At the DFT-r2SCAN level, Fe<sub>3</sub>Ni (P4/mmm) shows an incompressibility of 186 GPa.
At the r²SCAN+rVV10 with HSE06 band edges level, a Ba monovacancy (VBa) in Ba<sub>3</sub>BrInSe<sub>4</sub> (I4/mcm) (8h position, fractional coordinates 0.15, 0.65, 0) (remark: further charges may be stable) shows an E(0/+2) - E<sub>VBM</sub> of 0.64 eV, an E<sub>CBM</sub> - E(0/+2) of 2.51 eV, an E(-1/0) - E<sub>VBM</sub> of 0.72 eV, an E<sub>CBM</sub> - E(-1/0) of 2.43 eV, an E(-2/-1) - E<sub>VBM</sub> of 0.90 eV and an E<sub>CBM</sub> - E(-2/-1) of 2.25 eV.
According to r²SCAN with HSE06 band edges, Mg on Cu's site in Cu2Al2TeS3 (C2) (in the growth that favours it most) (remark: further charges may be stable) has a formation energy at the VBM for charge state +1 of -0.52 eV, a formation energy at the VBM for charge state 0 of 1.73 eV and a formation energy at the VBM for charge state -1 of 3.97 eV.
At the DFT-PBEsol level, Ag<sub>2</sub>CuIn<sub>2</sub>Ni (P3m1) ((0001) biaxial strain, ε = -1.5%) shows an average DOS within approximately ±0.2 eV of the Fermi level of 0.307 states/eV per atom, a ΔE vs. the undeformed cell of 5.129 meV/atom and an average in-plane normal stress (+ tensile, − compressive) of -3.406 GPa.
According to HSE06 with spin–orbit coupling, conduction electrons in CdCu<sub>2</sub>GeS<sub>2</sub>Se<sub>2</sub> (C2) has a max. power factor/τ (T = 300 K) of 1.5 ×10¹⁰ W/(m K² s), a max. power factor/τ (T = 600 K) of 6.2 ×10¹⁰ W/(m K² s) and a max. power factor/τ (T = 900 K) of 14 ×10¹⁰ W/(m K² s).
According to MACE-MPA-0 (machine-learned potential), LaCoGa5 (P4/mmm) has a lowest zone-center optical phonon frequency (negative if imaginary) of 31.86 cm^-1.
According to r²SCAN on a learned potential's paths, Al diffusing interstitially in D022 Al<sub>3</sub>Ti (path: the easiest) has a migration energy barrier of 1.13 eV.
At the DFT-r2SCAN level, MnRuTa<sub>6</sub> (I4/mmm) (remark: metallic, and in good metals electrons carry most of the heat) shows a Pugh's ratio B/G of 2.40, a longitudinal acoustic velocity of 4.80 km/s, a v<sub>t</sub> of 2.48 km/s, an average acoustic velocity of 2.78 km/s, a θ<sub>Debye</sub> of 325 K and an amorphous limit of the lattice thermal conductivity of 0.84 W/m·K.
At the r²SCAN+rVV10 level, AsCrSe<sub>3</sub> (Pnma) shows a single-axis rms displacement u<sub>rms</sub> (Cr, 298 K) of 0.093 angstrom, a single-axis rms displacement u<sub>rms</sub> (As, 298 K) of 0.131 angstrom and a single-axis rms displacement u<sub>rms</sub> (Se, 298 K) of 0.106 angstrom.
At the DFT-r2SCAN level, NbRu<sub>5</sub>Si<sub>2</sub>Y<sub>2</sub> (P4/mbm) shows a per-atom electron population of the occupied Y(4d) states of 2.1, a normalized first moment of the occupied Y 4d projected density of states about E<sub>F</sub> of -2.37 eV, a per-atom electron population of the occupied Nb(4d) states of 3.9, a normalized first moment of the occupied Nb 4d projected density of states about E<sub>F</sub> of -2.57 eV, a per-atom electron population of the occupied Ru(4d) states of 7.4 and a normalized first moment of the occupied Ru 4d projected density of states about E<sub>F</sub> of -2.34 eV.
At the r²SCAN+D4 level, Li4Ge(C6H4O2N)(C6H4O3N)3·4H2O (P1) shows an E<sub>form</sub> of -0.52 eV atom⁻¹.
At the PET-OMat-S (machine-learned potential) level, BeCd<sub>2</sub>HgS<sub>4</sub> (R3m) shows a shear modulus (VRH average) of 14.41 GPa, a modulus of elasticity (Hill average) of 39.85 GPa, an elastic modulus C<sub>11</sub> of 67.00 GPa, an elastic modulus C<sub>12</sub> of 49.07 GPa, an elastic modulus C<sub>13</sub> of 42.14 GPa and an elastic modulus C<sub>33</sub> of 116.9 GPa.